At the r2SCAN+rVV10 level, As2SO6 (P2_12_12, orthorhombic) shows a nearest-neighbour bond length d(S–O) of 1.45 Å and a nearest-neighbour bond length d(As–O) of 1.76 Å.

At the r2SCAN+rVV10 level, the rubidium ytterbium chloride RbYbCl3 (P6_3/mmc, hexagonal) shows a nearest-neighbour bond length d(Yb–Cl) of 2.70 Å and a nearest-neighbour bond length d(Rb–Cl) of 3.60 Å.